Calculated properties

[DFT (r2SCAN)] Ni4BeBH2 (space group I422): mean atomic volume = 7.3 Å^3/atom